First-principles data

HSE06 gives TiPtAl<sub>2</sub> (space group Fm-3m, No. 225) (remark: another spin order may be lower) a total spin moment of 2.25 μB/formula unit.
r2SCAN gives NaTe<sub>2</sub>O<sub>6</sub> (space group C2/m, No. 12) a magnetic moment per formula unit of 0.00 μB.
PBE+U predicts that Mn<sub>3</sub>AlB<sub>6</sub>O<sub>15</sub> (space group R3, No. 146) (remark: another spin order may be lower) has a total spin moment per formula unit of 12.0 μB.
r2SCAN gives CaZrGeO<sub>5</sub> (space group P-1, No. 2) a net magnetic moment of 0.00 μB/formula unit.
r2SCAN predicts that Fe<sub>2</sub>PtPd (space group Cmmm, No. 65) has a magnetic moment of 6.94 μB per formula unit.
PBE predicts that AuIrF8 (space group P21) has a net moment of 0.00 μB/formula unit.
r2SCAN+U predicts that Co<sub>2</sub>CrV<sub>3</sub>(PO<sub>4</sub>)<sub>6</sub> (space group P1, No. 1) has a net moment of 13.00 μB/formula unit.
PBEsol gives PtNiCu2 (space group R3m) a magnetic moment of 0.42 μB/formula unit.